DFT-r2SCAN gives LiPr2(CN2)2F3 [C2/c] a unit-cell volume (Z = 4) of 591.4 Å³ and a volume per atom of 12.32 Å³.